First-principles data

When CuAlOSe (P4/nmm) is calculated with DFT (r2SCAN), the reflectance (450 nm) is 42 %, the reflectance (550 nm) is 37 %, the reflectance (633 nm) is 37 % and the reflectance (650 nm) is 36 %.
We ran r2SCAN+rVV10 on P4/mcc TaTe4(100) on P63mc CdS(11-20) (remark: this method failed a lab check: work of separation) and found that its work of separation is 0.42 J/m².
When monoclinic RbKBi₂O₄ (C2) is calculated with DFT-PBEsol, the transverse speed of sound in a polycrystal is 1.575 km/s and the elastic Debye temperature is 192.2 K.
When orthorhombic KPdH(100) surface (Cmcm) (5.4 Å film) is calculated with DFT-PBEsol, the surface energy is 0.3 J/m².
We ran DFT (r2SCAN) on monoclinic BaCa₅Au₆ (P2/m) and found that its volume is 25 Å³ per atom.
When W (110) on tetragonal zirconia-structured HfO₂ (001) is calculated with r2SCAN+rVV10 (remark: this method failed a lab check: a work of adhesion's change between two substrates), the work of separation is 2.15 J/m², the work of adhesion (at most twice the metal's surface energy) is 2.15 J/m² and the contact angle is 117 degrees.
We ran r2SCAN+rVV10 on RbGdMgSe3 (Cmcm) and found that its volume is 30 Å³ per atom.
We ran DFT (r2SCAN) on Ca4PdZn (P4/mmm) and found that its elastic constant (C11) is 63.4 GPa, its elastic constant (C12) is 14.7 GPa, its elastic constant (C13) is 17.1 GPa, its elastic constant (C33) is 43.3 GPa, its elastic constant (C44) is 14.6 GPa and its elastic constant (C66) is 16.2 GPa.
When Sc6C2S (P-31m) is calculated with DFT (r2SCAN), the resistivity times mean free path along worst axis is 27.8 ×10⁻¹⁶ Ω m².
When trigonal Cs₆OPo₂ (P3̄m1) is calculated with r2SCAN+D3(BJ)-ATM, the formation energy is -1.2 eV per atom.
We ran DFT (r2SCAN) on rhombohedral Ca₂Mg₂Zn₁₅ (R3̄m) and found that its mean Bader charge (Ca) is 1.35 e, its mean Bader charge (Mg) is 1.48 e and its mean Bader charge (Zn) is -0.37 e.
As measured, Y2O3 (cubic, Ia-3) has a mean surface energy of 1.66 J/m² (surface enthalpy). We ran DFT (r2SCAN) on the (0001) surface of Y2O3 (R-3c) and found that its surface energy is 1.6 J/m².
When triclinic In₂USnCl₈ (P1̄) is calculated with r2SCAN+rVV10, the volume is 30 Å³ per atom.
We ran DFT (r2SCAN) on tetragonal Pd₆AuZn (P4/mmm) and found that its plasma frequency is 5.82 eV, its rms Fermi velocity is 4.27 ×10⁵ m/s, its resistivity times mean free path is 7.74 ×10⁻¹⁶ Ω m², its lowest plasma frequency is 5.75 eV, its highest plasma frequency is 5.86 eV and its resistivity times mean free path along best axis is 7.68 ×10⁻¹⁶ Ω m².
We ran DFT (r2SCAN) on a self-trapped electron polaron in delafossite CuGaO₂ (R3̄m) (remark: no self-trapped carrier was found) and found that its trapping energy is 0.00 eV.
When orthorhombic AuAlTe₂ (Pccm) is calculated with r2SCAN+rVV10, the hole mass (along c) is 0.34 m_e, the hole mass (along a) is 0.60 m_e and the hole mass (along b) is 1.1 m_e.
When tetragonal Li₃MgSi₄ (P4₁) is calculated with r2SCAN, for the best-conducting or the mean polarisation (remark: above a zero of ε1 at 0.87 eV that is too damped to count), the energy of the lowest plasmon for the best-conducting or the mean polarisation is 15.52 eV.
When monoclinic Tl₂CoCr₂Se₆ (C2/m) is calculated with DFT (r2SCAN), the plasma frequency is 1.82 eV, the rms Fermi velocity is 3.01 ×10⁵ m/s, the resistivity times mean free path is 50.5 ×10⁻¹⁶ Ω m², the lowest plasma frequency is 1.68 eV, the highest plasma frequency is 1.91 eV and the resistivity times mean free path along best axis is 45.2 ×10⁻¹⁶ Ω m².
We ran DFT (r2SCAN) on Ca4AuGe3 (Pmm2) and found that its density is 4.76 g/cm³.
When skippenite (Bi₂TeSe₂) is calculated with r2SCAN+rVV10, the electrons per atom (filled shells, Bi 6s) is 2.0, the band centre from the valence band top (filled shells, Bi 6s) is -10.53 eV, the electrons per atom (filled shells, Bi 6p) is 2.4, the electrons per atom (filled shells, Te 5s) is 1.8, the band centre from the valence band top (filled shells, Te 5s) is -10.61 eV and the electrons per atom (filled shells, Te 5p) is 4.5.
When CaGe2S4 (Pnma) is calculated with DFT (r2SCAN), the bulk over shear modulus is 2.33, the longitudinal sound speed is 4.84 km/s, the transverse sound speed is 2.53 km/s, the mean sound speed is 2.83 km/s, the Debye temperature is 291 K and the minimum lattice thermal conductivity is 0.66 W/(m K).
When neutral antisite palladium on the scandium sublattice in tetragonal Sc₂Pd₈Te (P4/mmm) (33-atom cell, from the pure elements) is calculated with SG4 (remark: doubtful: it includes the strain energy of another functional's geometry), the formation energy is 3.6 eV.
When orthorhombic TiVFe (Cmcm) is calculated with DFT (r2SCAN), the field gradient Vzz (Ti) is 1.44 ×10²¹ V/m², the field gradient's asymmetry (Ti) is 0.99, the quadrupole coupling size (Ti) is 8.59 MHz, the highest NQR line (Ti) is 1.65 MHz, the field gradient Vzz (V) is 1.32 ×10²¹ V/m² and the field gradient's asymmetry (V) is 0.89.
We ran r2SCAN+rVV10 with HSE06 band edges on a bromine-for-selenium substitution in monoclinic BiSe₂ (C2/m) (site 4i at 0.31 0 0.38) and found that its transition level above valence band (+1/0) is 0.79 eV and its transition level below conduction band (+1/0) is 0.00 eV.
When Hg2CdZnS4 (I-42m) is calculated with DFT (r2SCAN), the elastic constant (C11) is 78.9 GPa, the elastic constant (C12) is 56.9 GPa, the elastic constant (C13) is 56.6 GPa, the elastic constant (C33) is 76.8 GPa, the elastic constant (C44) is 27.0 GPa and the elastic constant (C66) is 28.3 GPa.
When electrons in SrGaSbO5 (C2/c) is calculated with r2SCAN+SOC, the Seebeck coefficient at 600 K (doping 1e+18 per cm³) is -448 μV/K, the Seebeck coefficient at 600 K (doping 1e+19 per cm³) is -254 μV/K and the Seebeck coefficient at 600 K (doping 1e+20 per cm³) is -94 μV/K.
We ran r2SCAN+rVV10 on RbAg2AsS4 (I-42m) and found that its energy above hull is 0.0 meV/atom, its cohesive energy is 3.28 eV/atom and its density is 4.40 g/cm³.
When amorphous Ta68Sr32 oxide is calculated with r2SCAN+rVV10 (remark: a learned potential made the glass), the density is 6.942 g/cm³, the Young's modulus is 75.452 GPa, the mean coordination of the cations is 6.258, the mean bond length is 2.209 Å and the formation energy is -3.186 eV/atom.
We ran r2SCAN+rVV10 on tetragonal La₂Hf₂O₅Te₂ (I4/mmm) (at 300 K) and found that its median speed (heat carriers along the worst direction) is 1.8 km/s and its median lifetime (heat carriers along the worst direction) is 46 ps.
We ran HSE06, with r2SCAN's spin-orbit correction on CdSnP₂ chalcopyrite (wavelength: 670, thickness: 2000, diameter: 20, bias: 3, gap: HSE06, bands: semilocal) and found that its computed band gap in the photodiode is 1.14 eV.
We ran r2SCAN+U on monoclinic Sr₆NiRu₂O₁₂ (C2/m) and found that its electron density of states mass is 20 m_e, its effective density of conduction states at 300 K is 2.2e+21 per cm³, its distance to the next conduction band of its spin is 0.00 eV, its hole mass is 7.1 m_e, its hole density of states mass is 6.0 m_e and its effective density of valence states at 300 K is 3.7e+20 per cm³.
When orthorhombic CaCd₄ (Immm) is calculated with DFT (r2SCAN), the colour CIELAB (L*) is 84, the colour CIELAB (a*) is 0.00, the colour CIELAB (b*) is 2 and the colour CIELAB (C*) is 2.